Computed values

r2SCAN gives BaScO3 (barium scandium oxide) [No. 221] a net moment of 1.0 μB/formula unit.

r2SCAN predicts that UCo2 [Fd-3m] has a total spin moment of 0.8 μB/formula unit.

r2SCAN predicts that Eu1 F1 S1 [No. 129] (remark: the magnetic order is undecided) has a total spin moment per formula unit of 6.0 μB.

r2SCAN+rVV10 gives NaAlSe2 (sodium aluminum selenide) [No. 122] a magnetic moment of 0.00 μB per formula unit.

r2SCAN predicts that AgMnZrO4 (silver manganese zirconium oxide) [No. 74] has a total spin moment per formula unit of 0.00 μB.

LDA gives PtNi5 intermetallic [No. 187] (remark: another spin order may be lower) a magnetic moment of 3.36 μB/formula unit.

r2SCAN predicts that Nb2FeIr3 intermetallic [No. 65] (remark: another spin order may be lower) has a magnetic moment of 1.24 μB/formula unit.

r2SCAN+rVV10 predicts that Sb1 Te1 U1 [No. 129] (remark: the magnetic order is undecided) has a net magnetic moment of 2.72 μB/formula unit.

MS0 predicts that Nb3VPt4Si4 (niobium vanadium platinum silicide) [No. 6] (remark: another spin order may be lower) has a net moment per formula unit of 1.78 μB.

r2SCAN+rVV10 gives Ra3BaGe2 (radium barium germanide) [No. 11] a total spin moment of 0.00 μB/formula unit.

r2SCAN+rVV10 predicts that SbN (antimony nitride) [No. 36] has a total spin moment of 0.00 μB/formula unit.

HSE06+D3 gives Bi2ZnTiO6 (bismuth zinc titanate) [No. 99] a net moment of 0.00 μB/formula unit.

HSE06 predicts that Mn2AuC (manganese gold carbide) [No. 166] (remark: other calculations of this phase find no net moment) has a net moment per formula unit of 5.85 μB.

r2SCAN gives NaLu2AuO4 (sodium lutetium gold oxide) [No. 166] a total magnetic moment of 0.00 μB/formula unit.

r2SCAN+U gives CoF3 (cobalt(III) fluoride) [No. 68] a magnetic moment per formula unit of 0.00 μB.

r2SCAN predicts that MgAl3PTe4 [P1] has a magnetic moment of 0.00 μB/formula unit.

r2SCAN predicts that B1 Li9 N4 [No. 15] has a total magnetic moment of 0.00 μB per formula unit.

r2SCAN gives As1 In1 Se1 Zn1 [No. 160] a total magnetic moment of 0.00 μB per formula unit.

PBEsol gives Ga1 Ge1 Mn6 [No. 38] (remark: another spin order may be lower) a total spin moment of 9.60 μB/formula unit.

r2SCAN+rVV10 gives Co5Si6 (cobalt silicide) [No. 71] (remark: another spin order may be lower) a total magnetic moment per formula unit of 3.14 μB.

HSE06 predicts that Al5 C3 N1 [No. 194] has a total magnetization per formula unit of 0.00 Bohr magnetons.

rSCAN gives CoTi3 intermetallic [No. 123] (remark: another spin order may be lower) a total magnetic moment per formula unit of 0.71 μB.

r2SCAN gives BaMgMnBi2 intermetallic [No. 62] a magnetic moment per formula unit of 0.00 μB.

r2SCAN+U gives Eu2CrTaO6 [Pn-3] a magnetic moment of 11.0 μB per formula unit.